crystal; space group; functional; result
intermetallic Co4Zn; P4_12_12, #92; DFT-r2SCAN; conventional cell volume (Z = 4) 228.4 Å³
Bi3Ga5P2; Imm2, #44; DFT-PBE; "cell volume (20 atoms) 555.9 Å³; volume per atom 27.79 Å³"
Ni2SiO4; Fd-3m; vdW-DF3-opt2; "volume of the unit cell (Z = 8) 524.7 Å³; volume per atom 9.370 Å³"
K2LiLuCl6 (potassium lithium lutetium chloride); Fm-3m, #225; r2SCAN+rVV10; "unit cell volume 1025 Å³; number of formula units Z 4"